Calculated properties

compound  space group  functional  remark  result
BaAc2Tl3  P4/mmm, No. 123  r²SCAN  -  cell volume (6 atoms) 218.6 Å³
ZrPdAg  I4mm, No. 107  MACE-MPA-0 (machine-learned potential)  -  cell volume (6 atoms) 111.2 Å³
SrTiF5  C2/c  SevenNet-0+D3(BJ) (machine-learned potential)  -  cell volume 463.6 Å³; number of formula units Z 4; volume per atom 16.56 Å³
KCl  Cmcm, No. 63  MS0  -  cell volume 310.5 Å³; number of atoms in the cell 8
Ca3Mg2Ge4  C2/m, No. 12  WC  -  cell volume (Z = 2) 416.6 Å³; volume per atom 23.15 Å³
Sc4Bi3  I-43d, No. 220  r²SCAN+rVV10  -  cell volume (Z = 4) 698.3 Å³
CaCd4O5  P-6m2, No. 187  r²SCAN  -  cell volume 310.0 Å³; number of formula units Z 2; volume per atom 15.50 Å³
2H-GaAs  -  HSE06  -  cell volume (Z = 2) 91.75 Å³; volume per atom 22.94 Å³
Li3BiSe4  I4/mmm  r²SCAN  -  cell volume 345.5 Å³; number of atoms in the cell 16
Mg2AgGaS4  I-42m  HSE06  -  cell volume (16 atoms) 354.4 Å³
CsBaPS4  P2_1/m, No. 11  PBE  -  cell volume (Z = 2) 448.6 Å³
ordered NiGe0.5Si0.5  Pmc2_1, No. 26  PBE  -  cell volume (8 atoms) 103.9 Å³
chalcopyrite CuInTe2  -  r²SCAN  -  cell volume (Z = 4) 485.1 Å³
TaC  P6_3mc, No. 186  PET-OMat-S (machine-learned potential)  -  cell volume (Z = 4) 113.1 Å³
CsCl-type MnPd  -  HSE03  not the ground state  cell volume 31.34 Å³; number of formula units Z 1
KTlCl2  P-3m1, No. 164  PBEsol  -  cell volume 123.7 Å³; number of atoms in the cell 4
TaMo2AlB8  P6/mmm, No. 191  AM05  -  cell volume 104.5 Å³; number of atoms in the cell 12
BaIn2SbP  P63mc  MACE-MPA-0 (machine-learned potential)  -  cell volume 329.6 Å³; number of atoms in the cell 10
Au2ZnSiSe2Te2  C2, No. 5  PBEsol  doubtful  cell volume (16 atoms) 402.3 Å³
RaS·2H2O  P4mm, No. 99  r²SCAN+rVV10  -  cell volume (8 atoms) 104.6 Å³; volume per atom 13.07 Å³
K4GaTaCl12  R-3m, No. 166  PBE  -  cell volume (hexagonal axes) 1577 Å³; number of atoms in the cell 54
Sr2RuSnO6  P4/mmm, No. 123  MACE-MPA-0 (machine-learned potential)  -  cell volume (10 atoms) 132.9 Å³
Ca3CoCrO6  R-3c, No. 167  PBE+U  -  cell volume (hexagonal axes) 787.4 Å³; number of atoms in the cell 66
V4WRu  P4/mmm, No. 123  TPSS  -  cell volume (6 atoms) 81.28 Å³